Simulation summary

Crystal; Space group; Theory; Result
Y2IrAgGa4; Amm2; r2SCAN; "average Bader volume of Y 15.4 Å³; average Bader volume of Ir 25.1 Å³; average Bader volume of Ag 21.3 Å³; average Bader volume of Ga 17.8 Å³"
CuSbSe2; No. 160; r2SCAN+rVV10; "average Bader volume of Cu 14.2 Å³; average Bader volume of Sb 22.7 Å³; average Bader volume of Se 28.2 Å³"
ordered Mg0.75Hg0.25; No. 155; r2SCAN; "average Bader volume of Mg 9.7 Å³; average Bader volume of Hg 57.3 Å³"
C12H4Cl3O5S5; No. 2; r2SCAN+rVV10; "average Bader volume of C 9.7 Å³; average Bader volume of H 4.7 Å³; average Bader volume of O 16.9 Å³; average Bader volume of S 19.0 Å³; average Bader volume of Cl 27.4 Å³"
La5Ge2Bi; No. 140; r2SCAN; "average Bader volume of La 28.2 Å³; average Bader volume of Ge 33.4 Å³; average Bader volume of Bi 46.9 Å³"
C2H10N2Nd2O16S4; P-1; r2SCAN+rVV10; "average Bader volume of N 12.7 Å³; average Bader volume of H 3.8 Å³; average Bader volume of Nd 15.6 Å³; average Bader volume of C 7.6 Å³; average Bader volume of S 3.4 Å³; average Bader volume of O 15.2 Å³"
La5GaSe8; No. 82; r2SCAN+rVV10; "average Bader volume of La 21.4 Å³; average Bader volume of Ga 21.2 Å³; average Bader volume of Se 30.5 Å³"
Al4GeS4; No. 205; r2SCAN; "average Bader volume of Al 6.8 Å³; average Bader volume of Ge 39.7 Å³; average Bader volume of S 31.1 Å³"
RbKGe2Br6; No. 15; r2SCAN+rVV10; "average Bader volume of Rb 29.3 Å³; average Bader volume of K 22.6 Å³; average Bader volume of Ge 23.3 Å³; average Bader volume of Br 40.5 Å³"
Ca4YAg5; P4/mmm; r2SCAN; "average Bader volume of Ca 15.2 Å³; average Bader volume of Y 17.0 Å³; average Bader volume of Ag 34.0 Å³"
LaMg2AgAu4; No. 166; r2SCAN; "average Bader volume of La 22.5 Å³; average Bader volume of Mg 6.2 Å³; average Bader volume of Ag 17.6 Å³; average Bader volume of Au 28.5 Å³"
ScTiCo4Al2; P4/mmm; r2SCAN; "average Bader volume of Sc 9.4 Å³; average Bader volume of Ti 9.2 Å³; average Bader volume of Co 17.2 Å³; average Bader volume of Al 7.4 Å³"
NaLiGaI3; No. 11; r2SCAN+rVV10; "average Bader volume of Na 11.2 Å³; average Bader volume of Li 4.0 Å³; average Bader volume of Ga 24.9 Å³; average Bader volume of I 53.9 Å³"
FePd4Au3; No. 123; r2SCAN; "average Bader volume of Fe 10.8 Å³; average Bader volume of Pd 15.4 Å³; average Bader volume of Au 17.5 Å³"
H2PoCl6; No. 15; r2SCAN+rVV10; "average Bader volume of H 4.4 Å³; average Bader volume of Po 19.1 Å³; average Bader volume of Cl 32.0 Å³"
WPt2; Cmcm; r2SCAN; "average Bader volume of W 13.0 Å³; average Bader volume of Pt 16.3 Å³"
Fe3Al2Si3; No. 2; r2SCAN; "average Bader volume of Fe 15.1 Å³; average Bader volume of Al 5.6 Å³; average Bader volume of Si 13.1 Å³"
Bi2MoO6; Cmce; r2SCAN; "average Bader volume of Bi 18.0 Å³; average Bader volume of Mo 8.4 Å³; average Bader volume of O 12.6 Å³"
V12PdSi3; No. 47; r2SCAN; "average Bader volume of V 11.3 Å³; average Bader volume of Pd 19.5 Å³; average Bader volume of Si 17.7 Å³"
Ti2WC3; C2/m; r2SCAN; "average Bader volume of Ti 7.7 Å³; average Bader volume of W 11.1 Å³; average Bader volume of C 11.4 Å³"
CaRhF6; No. 148; r2SCAN; "average Bader volume of Ca 12.1 Å³; average Bader volume of Rh 10.4 Å³; average Bader volume of F 15.6 Å³"
Nb5Fe6Al; No. 71; r2SCAN; "average Bader volume of Nb 14.4 Å³; average Bader volume of Fe 14.8 Å³; average Bader volume of Al 9.2 Å³"
VMnB4; I-4m2; r2SCAN; "average Bader volume of V 8.0 Å³; average Bader volume of Mn 8.3 Å³; average Bader volume of B 7.7 Å³"
LiInRh4O8; No. 216; r2SCAN; "average Bader volume of Li 3.5 Å³; average Bader volume of In 15.4 Å³; average Bader volume of Rh 11.9 Å³; average Bader volume of O 11.9 Å³"
HfAuSi; No. 62; r2SCAN; "average Bader volume of Hf 14.2 Å³; average Bader volume of Au 21.4 Å³; average Bader volume of Si 15.3 Å³"
ScMn2SiC; No. 63; r2SCAN; "average Bader volume of Sc 10.3 Å³; average Bader volume of Mn 11.8 Å³; average Bader volume of Si 16.3 Å³; average Bader volume of C 13.6 Å³"
KNaAs3; Fmmm; r2SCAN+rVV10; "average Bader volume of K 21.3 Å³; average Bader volume of Na 10.6 Å³; average Bader volume of As 34.3 Å³"
Ba2NdMoO6; P-1; r2SCAN+U; "average Bader volume of Ba 23.4 Å³; average Bader volume of Nd 15.9 Å³; average Bader volume of Mo 9.3 Å³; average Bader volume of O 14.1 Å³"
BaFe(PO4)2; C2/m; r2SCAN+U; "average Bader volume of Ba 24.9 Å³; average Bader volume of Fe 7.0 Å³; average Bader volume of P 2.8 Å³; average Bader volume of O 15.3 Å³"
Ni3Rh2; No. 166; r2SCAN; "average Bader volume of Ni 11.0 Å³; average Bader volume of Rh 14.0 Å³"
KPbRhBr6; No. 163; r2SCAN+rVV10; "average Bader volume of K 21.9 Å³; average Bader volume of Pb 26.4 Å³; average Bader volume of Rh 14.6 Å³; average Bader volume of Br 38.0 Å³"
Cs2WF6; P-3m1; r2SCAN+U; "average Bader volume of Cs 33.3 Å³; average Bader volume of W 11.0 Å³; average Bader volume of F 15.8 Å³"